Simulation summary

BLYP gives NbIrCu4 [F-43m, No. 216] a unit cell volume (Z = 4) of 330.1 Å³. r²SCAN gives Li2InSbSe4 [I-4m2, No. 119] a volume of the unit cell of 357.4 Å³ and a number of atoms in the cell of 16. rev-vdW-DF2 gives TaSi4C3Ge2 [R3m] a cell volume V (hexagonal axes, 30 atoms) of 425.6 Å³ and a volume per atom of 14.19 Å³. TM predicts that U3WN8 [Pm-3m] has a unit cell volume (12 atoms) of 137.3 Å³ and a volume per atom of 11.44 Å³. TPSS gives Ru2Al3Ga [C2, No. 5] a conventional cell volume of 166.5 Å³, a number of formula units Z of 2 and a volume per atom of 13.88 Å³. r²SCAN gives TaRu3Ge2 [P4/mmm, No. 123] a unit-cell volume (6 atoms) of 85.74 Å³ and a volume per atom of 14.29 Å³. r²SCAN predicts that La6Pt13Zn4 [Im-3m, No. 229] has a unit cell volume of 918.6 Å³ and a number of formula units Z of 2. HSE06 predicts that Mg2AuCu3 [R-3m] has a unit cell volume (hexagonal axes) of 282.0 Å³ and a number of formula units Z of 3. r2SCAN+rVV10 gives PbTiS2Se2 [P3m1, No. 156] a cell volume V of 282.4 Å³ and a number of formula units Z of 2. MACE-MPA-0 (machine-learned potential) gives B2 CoTi a unit cell volume (2 atoms) of 26.54 Å³. HSE06 gives Na2Se5 [C2/m, No. 12] a unit cell volume of 355.9 Å³ and a number of atoms in the cell of 14. MACE-MPA-0 (machine-learned potential) gives LuAlO3 [I4/mcm, No. 140] a volume of the unit cell (Z = 4) of 198.0 Å³. r²SCAN gives Zr2GaN [R3m, No. 160] a cell volume V (hexagonal axes, Z = 3) of 193.8 Å³ and a volume per atom of 16.15 Å³. MACE-MPA-0+D3(BJ) (machine-learned potential) gives Ti2N2O [Cmc21, No. 36] a cell volume of 319.7 Å³, a number of formula units Z of 4 and a volume per atom of 15.99 Å³. r²SCAN predicts that Pd2NiSn [P4/nmm] has a cell volume of 119.1 Å³, a number of formula units Z of 2 and a volume per atom of 14.89 Å³. PBEsol predicts that BaPbRu2O6 [I-42m, No. 121] has a unit-cell volume (Z = 2) of 247.5 Å³.